formula; symmetry; method; volume-normalized absorption cross section of a small nanosphere in water (400–700 nm) [μm²/μm³]; volume-normalized absorption cross section of a small nanosphere in water (700–1350 nm) [μm²/μm³]
La2W2Si2C; C2/m; DFT (r2SCAN); 13; 5.0